First-principles data

Compound  Symmetry  System  Theory  Remark  Result
LaPrMgPb  F$\bar{4}$3m, #216  -  r2SCAN meta-GGA  -  shortest La–Mg distance 3.42 Å; shortest La–Pb distance 3.42 Å; shortest Pr–Mg distance 3.42 Å
CaInTaO$_{5}$  C2/c, #15  -  r2SCAN meta-GGA  -  In quadrupolar coupling constant C$_{Q}$ (absolute value) 144 MHz; highest NQR transition frequency for In 23.4 MHz; tantalum electric field gradient (V$_{zz}$) 14.6 ×10²¹ V/m²; EFG asymmetry (Ta) 0.82; Ta quadrupolar coupling constant C$_{Q}$ (absolute value) 1118 MHz; highest NQR transition frequency for Ta 222 MHz
MnP-type ZrTe  Pnma  -  r2SCAN meta-GGA  -  F$_{vib}$(50 K) 25 meV per atom; F$_{vib}$(100 K) 21 meV per atom; F$_{vib}$(200 K) -1 meV per atom; F$_{vib}$(298 K) -34 meV per atom; F$_{vib}$(600 K) -179 meV per atom; F$_{vib}$(1000 K) -431 meV per atom
Zr6NbRh5  Immm  -  r2SCAN meta-GGA  -  volume-normalised absorption cross-section of a small spherical particle in water over 400–700 nm 15 μm²/μm³; volume-normalised absorption cross-section of a small spherical particle in water over 700–1350 nm 4.0 μm²/μm³
NbWSe$_{5}$  P2$_{1}$/m, #11  -  HSE12s  -  calculated bandgap 0.00 eV
omeiite (OsAs2)  Pnnm  -  PBE0  -  calculated minimum direct band gap 2.30 eV
KSbTe$_{2}$  R$\bar{3}$m, #166  -  r2SCAN+rVV10  -  bulk elastic modulus 31 GPa
Y$_{6}$GaSb$_{2}$  P31m, #157  neutral gallium antisite on the antimony site, 27-atom cell, from the pure elements  r2SCAN meta-GGA  -  E$_{form}$ 1.46 eV
CsCo$_{2}$As$_{2}$  P$\bar{3}$m1, #164  -  r2SCAN meta-GGA  -  modulus of rigidity (G) 26 GPa; Young modulus 66 GPa
tetragonal Si$_{3}$Ge(112) [diamond structure (110)]/B3 BeTe(110) heterointerface  -  -  HSE06 hybrid DFT  not checked against measurements  VBO (Si$_{3}$Ge relative to BeTe) 0.46 eV; CBO (Si$_{3}$Ge relative to BeTe) -1.08 eV
Sc3SbTe2  Immm  (105) surface  r2SCAN+rVV10  -  surface formation energy 0.70 J m⁻²
Pd$_{3}$Pt$_{2}$In$_{2}$  C2/m, #12  -  r2SCAN meta-GGA  -  R(450 nm) 52 %; R(550 nm) 57 %; R(633 nm) 61 %; R(650 nm) 62 %
L12 Ni$_{3}$Si(100) grown on cubic MgS(100)  -  -  r2SCAN+rVV10  this method failed a lab check: work of separation  ideal work of separation (W$_{sep}$) 1.75 J m⁻²
tetragonal XeIF$_{7}$(001) contacted by hexagonal MoP(10$\bar{1}$0)  -  -  r2SCAN+rVV10 with HSE06 band edges  this method failed a lab check: a barrier's change between two metals on one substrate  n-type Schottky barrier height 0.64 eV; p-type Schottky barrier height 4.06 eV
EuPtCd  Pnma, #62  -  r2SCAN meta-GGA  -  maximum ρλ over the transport axes 23.6 ×10⁻¹⁶ Ω m²; transport spin polarization P$_{t}$ -28 %
Mo3Pd13  Amm2  -  r2SCAN meta-GGA  -  net spin moment 0.00 μ_B/atom
Cr$_{3}$W(PO$_{4}$)$_{6}$  P1, #1  -  r2SCAN+U  -  hole mass 17° off the ab-plane normal 7.8 m_e; m$_{h}$* (13° from a) 20 m_e; hole effective mass along a direction 23° from [1$\bar{1}$$\bar{1}$] 24 m_e
TeP$_{2}$O$_{6}$F$_{2}$  P$\bar{3}$, #147  +1% biaxial strain in the (0001) plane  r2SCAN+rVV10  -  calculated bandgap 4.20 eV
Hf$_{2}$TlC MAX phase  -  hole carriers  r2SCAN with spin–orbit coupling  The undoped crystal's own electrons and holes change the coefficient by 10 μV/K or more up to 10²¹ per cm³ at 300 K, up to 10²¹ at 600 K and up to 10²¹ at 900 K, and the second set's often at heavier doping and lower temperature too. Those values hang on the overlap, and on giving electrons and holes the same relaxation time. r2SCAN can close a real gap. HSE06 gives these bands no gap  thermopower S with 1e+18 carriers/cm³ at room temperature 7 μV K⁻¹; thermopower S with 1e+19 carriers/cm³ at room temperature 7 μV K⁻¹; thermopower S with 1e+20 carriers/cm³ at room temperature 7 μV K⁻¹; thermopower S with 1e+21 carriers/cm³ at room temperature 7 μV K⁻¹
Sr2PtRhN2  Pmmm  -  r2SCAN meta-GGA  -  DOS at E$_{F}$ 0.30 per eV per atom
VCo$_{2}$Rh  P4/mmm, #123  -  r2SCAN meta-GGA  -  modulus of rigidity (G) 115 GPa; Young modulus 291 GPa; Poisson's ratio ν 0.27; ρ 9.36 g/cm³; bulk modulus 206 GPa; universal anisotropy factor A$_{U}$ 1.3
junction between In$_{0.1875}$Al$_{0.8125}$As$_{0.375}$Sb$_{0.625}$ and GaSb grown on GaSb(001)  -  -  HSE06 with spin–orbit coupling  -  VBO (In$_{0.1875}$Al$_{0.8125}$As$_{0.375}$Sb$_{0.625}$ relative to GaSb) -0.527 eV; calculated band gap E$_{g}$ of In$_{0.1875}$Al$_{0.8125}$As$_{0.375}$Sb$_{0.625}$ 1.430 eV; calculated band gap E$_{g}$ of GaSb 0.589 eV
cubic dysprosium(III) oxide  -  ruthenium interstitial, in the growth that favours it most  r2SCAN with HSE06 band edges  further charges may be stable  E$_{form}$ (E$_{F}$ at midgap) 3.19 eV
Cu$_{2}$GaS$_{3}$  Cc, #9  -  HSE06 hybrid DFT  -  ρ 4.36 g/cm³; energy relative to competing phases 55 meV per atom